Mn2HfSe6 (space group P-3m1, No. 164); r²SCAN+U; unit cell volume 216.8 Å³; number of formula units Z 1
MgCu2-type BaPd2; r²SCAN+rVV10; unit cell volume 504.1 Å³; number of formula units Z 8; volume per atom 21.01 Å³
cubic lead titanate (space group Pm-3m, No. 221); DFT-HSE06; volume of the unit cell (Z = 1) 60.35 Å³
AuCuIn4 (space group P4/mmm); DFT-HSE06; conventional cell volume 134.8 Å³; number of formula units Z 1
MoVS4 (space group P-6m2, No. 187); rVV10; unit cell volume (Z = 1) 109.3 Å³
Sn2Mg2S3Te (space group P4mm, No. 99); DFT-PBEsol; conventional cell volume (8 atoms) 194.8 Å³
Hf2V2W3 (space group R-3m, No. 166); DFT-PBEsol; conventional cell volume (hexagonal axes) 338.2 Å³; number of atoms in the cell 21
RbB3S5 (space group P1); DFT-PBEsol; conventional cell volume 193.6 Å³; number of atoms in the cell 9; volume per atom 21.51 Å³
Ba2Ga7Sn (space group P-4m2, No. 115); optPBE-vdW; cell volume 247.0 Å³; number of atoms in the cell 10; volume per atom 24.70 Å³
PmRhBi (space group Pnma, No. 62); DFT-r2SCAN; cell volume V (12 atoms) 281.2 Å³; volume per atom 23.43 Å³
Y4PdIn3 (space group P4/mmm); DFT-r2SCAN; volume of the conventional unit cell 202.0 Å³; number of formula units Z 1; volume per atom 25.25 Å³
Nb2SiTe4 (space group P21/c, No. 14); r²SCAN+rVV10; cell volume 365.5 Å³; number of formula units Z 2
Hg2CdZnS4 (space group P2, No. 3); DFT-r2SCAN; volume of the conventional unit cell (32 atoms) 771.2 Å³
GdLuAl6 (space group Fm-3m, No. 225); DFT-r2SCAN; cell volume (32 atoms) 596.8 Å³
pyrochlore Lu2Zr2O7 (space group Fd-3m); MACE-MPA-0 (machine-learned potential); conventional cell volume (88 atoms) 1143 Å³
CaMnSn (space group P-62m); DFT-r2SCAN; cell volume V (9 atoms) 220.8 Å³; volume per atom 24.53 Å³